According to r²SCAN, hexagonal Ti-Ru-Sn compound Ti₃Ru₂Sn₃ (space group P6̄2m) has a cell volume of 141.8 Å³, a number of atoms in the cell of 8 and a volume per atom of 17.73 Å³. According to r2SCAN+SOC, YCu2Zn (space group Pnma) has a volume of the conventional unit cell (Z = 4) of 265.1 Å³. At the GGA-PBEsol level, rutile-type TaO₂ shows a unit cell volume (Z = 2) of 70.07 Å³ and a volume per atom of 11.68 Å³. At the r²SCAN level, SrPtAl2Si (space group I4mm) shows a unit cell volume (Z = 2) of 196.3 Å³. At the r2SCAN+U level, monoclinic BaYFe₄O₇ (barium yttrium iron oxide) (space group P2₁) shows a conventional cell volume (Z = 2) of 361.7 Å³. According to HSE12s, YNi2Si2 (space group P4/nmm) has a cell volume (Z = 2) of 145.5 Å³ and a volume per atom of 14.55 Å³. According to r2SCAN+rVV10, hexagonal Rb-K-Bi compound Rb₂KBi (space group P6₃/mmc) has a unit cell volume of 382.7 Å³ and a number of formula units Z of 2. At the HISS level, Ba2IrHgN (space group P4/mmm) shows a unit-cell volume (5 atoms) of 129.6 Å³. At the WC level, tetragonal NaBiSn₂O₆ (sodium bismuth tin oxide) (space group P4/mmm) shows a volume of the conventional unit cell (10 atoms) of 135.3 Å³. According to PET-OMat-S (machine-learned potential), cubic Sc-Ru-Ni compound Sc₂RuNi (space group Fm3̄m) has a volume of the unit cell (Z = 4) of 259.4 Å³. At the SevenNet-0 (machine-learned potential) level, SrPbTi2O6 (space group Pmm2) (remark: doubtful: it relaxed to a cell whose proportions differ from the given one's by over 8%) shows a volume of the conventional unit cell of 140.4 Å³, a number of atoms in the cell of 10 and a volume per atom of 14.04 Å³. According to optB88-vdW, monoclinic AgInZrSe₃ (silver indium zirconium selenide) (space group P2₁/m) has a unit cell volume (Z = 2) of 309.7 Å³.